| compound | space group | method | calculated direct gap Eg,dir [eV] |
|---|---|---|---|
| K₃TaSeTe₃ | #160 | DSH | 2.710 |